DFT results

At the r2SCAN+rVV10 level, K2AgFeI6 (C2, No. 5) shows a conventional cell volume of 1658 Å³ and a number of atoms in the cell of 40.
At the DFT-PBEsol level, WMoB4 (P63mc, No. 186) shows a unit cell volume of 108.6 Å³, a number of formula units Z of 2 and a volume per atom of 9.050 Å³.
According to DFT-HSE06, InSI (I41/a) has a unit cell volume of 3916 Å³ and a number of atoms in the cell of 96.
According to r2SCANh, Ba3Ti3O6(BO3)2 (P-62m, No. 189) has a unit cell volume of 253.8 Å³ and a number of atoms in the cell of 20.
At the DFT-r2SCAN level, CaAl2SiO6 (P2/c, No. 13) shows a cell volume (40 atoms) of 422.0 Å³.
According to DFT-PBEsol, TaMoCo4 (F-43m, No. 216) has a cell volume V of 287.0 Å³ and a number of atoms in the cell of 24.
At the DFT (LDA) level, WMo2VS8 (Pmm2, No. 25) shows a unit cell volume of 199.2 Å³ and a number of atoms in the cell of 12.
According to DFT-r2SCAN, Ca3Pd2 (R-3, No. 148) has a volume of the conventional unit cell (hexagonal axes, Z = 9) of 1164 Å³.
At the DFT-r2SCAN level, Th4AlGe (I422, No. 97) shows a unit cell volume (12 atoms) of 337.2 Å³.
At the DFT-PBE level, SrTb2Fe6As6 (Immm) shows a volume of the conventional unit cell (Z = 2) of 493.2 Å³ and a volume per atom of 16.44 Å³.
At the GFN1-xTB (tight binding) level, In2GaAlN4 (P3m1, No. 156) shows a cell volume of 240.5 Å³ and a number of formula units Z of 2.
According to Stillinger-Weber (force field), Hg3Zn3STe5 (P3m1) has a volume of the unit cell of 349.8 Å³, a number of formula units Z of 1 and a volume per atom of 29.15 Å³.
According to DFT-r2SCAN, YbGa (Pm-3m) has a cell volume V (2 atoms) of 45.16 Å³.
At the DFT-r2SCAN level, Gd2Zn2Cu (C2/m) (remark: doubtful: it relaxed to a cell whose proportions differ from the given one's by over 8%) shows a cell volume (20 atoms) of 422.0 Å³.
According to rVV10, carbon bisulfide (P42/mnm, No. 136) has a volume of the unit cell (Z = 2) of 154.8 Å³.
At the DFT-PBEsol level, CaMgCoNi3 (R3m, No. 160) shows a cell volume V (hexagonal axes, Z = 3) of 248.4 Å³ and a volume per atom of 13.80 Å³.
According to GAM, Cd4MgTe5 (R-3m, No. 166) has a unit cell volume (hexagonal axes) of 933.1 Å³ and a number of formula units Z of 3.
At the DFT-r2SCAN level, CaNb2N2 (P63/mmc, No. 194) shows a unit-cell volume of 136.3 Å³ and a number of formula units Z of 2.
At the r2SCAN+rVV10 level, AgAlF6 (R-3, No. 148) shows a unit cell volume (hexagonal axes) of 273.6 Å³, a number of atoms in the cell of 24 and a volume per atom of 11.40 Å³.
At the r2SCAN+rVV10 level, CsSbBSe3 (C2/m, No. 12) shows a unit cell volume (24 atoms) of 729.1 Å³.
According to LDA+U, Au2HgSiTe4 (I-42m) has a unit cell volume of 473.8 Å³ and a number of atoms in the cell of 16.
At the PET-OMat-S+D3(BJ) (machine-learned potential) level, GeGaBiSe (P3m1, No. 156) shows a unit-cell volume of 110.9 Å³ and a number of formula units Z of 1.
According to DFT-r2SCAN, calcium indium oxide (Cmcm, No. 63) has a unit-cell volume (Z = 4) of 353.9 Å³.
At the DFT-r2SCAN level, NaCa3IrO6 (R-3c) shows a unit cell volume (hexagonal axes, Z = 6) of 821.0 Å³.
According to DFT-r2SCAN, TaRhPtCu (F-43m, No. 216) has a unit cell volume of 234.6 Å³ and a number of formula units Z of 4.
At the DFT-PBE level, Al5P3Sb2 (R3m, No. 160) shows a unit cell volume (hexagonal axes) of 729.8 Å³ and a number of formula units Z of 3.
According to DFT-r2SCAN, SrPt3ZnB (P6/mmm, No. 191) has a volume of the unit cell (12 atoms) of 196.3 Å³ and a volume per atom of 16.36 Å³.
At the DFT-r2SCAN level, Mo3Rh4Co (Cmm2) shows a volume of the conventional unit cell (16 atoms) of 224.3 Å³.
At the r2SCAN+rVV10 level, C20H28Cu3N4O16 (P-1) shows a cell volume (71 atoms) of 657.5 Å³ and a volume per atom of 9.260 Å³.
At the DFT-PBEsol level, RbLiSe (P-6m2) shows a unit cell volume (3 atoms) of 82.70 Å³.
According to optB88-vdW, Ba2GdInSe5 (Cmc21, No. 36) has a unit cell volume of 1092 Å³ and a number of atoms in the cell of 36.
According to DFT-r2SCAN, Cd4GeSTe4 (I4mm) has a unit-cell volume of 558.5 Å³ and a number of atoms in the cell of 20.